Simulation summary

Crystal; Symmetry; Theory; Result
ZrCoRuAl; F-43m; DFT (r2SCAN); cell volume (16 atoms) 232.3 Å³
Co8TeO32S7; Cmm2, #35; hybrid DFT (HSE06); cell volume (96 atoms) 1117 Å³
Ag3Au2Zn; Cmmm; DFT (r2SCAN); cell volume (Z = 2) 201.8 Å³
Cu3Pd5; P4/mmm, #123; DFT (r2SCAN); "cell volume (Z = 1) 109.5 Å³; volume per atom 13.68 Å³"